r²SCAN+D3(BJ)-ATM gives BSbO4 [I41/amd] a unit cell volume of 214.5 Å³, a number of formula units Z of 4 and a volume per atom of 8.937 Å³.

MS-PBEl predicts that Nb4Au [Fmmm] has a unit cell volume (20 atoms) of 351.2 Å³ and a volume per atom of 17.56 Å³.

GGA-PBEsol gives Zr3Nb2WN6 [P3m1, #156] a unit cell volume of 131.6 Å³ and a number of atoms in the cell of 12.

HSE06 predicts that GeSiCSn [I212121] has a unit cell volume of 284.6 Å³ and a number of formula units Z of 4.

PET-OMat-S+D3(BJ) (machine-learned potential) gives spinel Lu2MnS4 a unit cell volume of 1253 Å³ and a number of formula units Z of 8.

GGA-PBEsol gives Ga3AsTe3 [R3m, #160] a unit cell volume (hexagonal axes) of 553.1 Å³ and a number of atoms in the cell of 21.

GGA-PBEsol gives TiSn3S4Te2Se2 [Cm, #8] (remark: doubtful) a unit cell volume (Z = 2) of 615.3 Å³.

AM05 predicts that Ba2Sr2Bi2O [I4/mmm, #139] has a unit cell volume of 482.0 Å³ and a number of atoms in the cell of 14.

revPBE predicts that WC (tungsten carbide) [F-43m, #216] has a unit cell volume of 104.5 Å³, a number of formula units Z of 4 and a volume per atom of 13.06 Å³.

GGA-PBEsol predicts that RaAlSiH [P3m1, #156] has a unit cell volume of 86.69 Å³, a number of formula units Z of 1 and a volume per atom of 21.67 Å³.

r²SCAN predicts that Li2CrUS4 [P2/m, #10] has a unit cell volume (8 atoms) of 150.1 Å³.

SevenNet-l3i5 (machine-learned potential) predicts that hexagonal tungsten disilicide has a unit cell volume (Z = 3) of 122.9 Å³.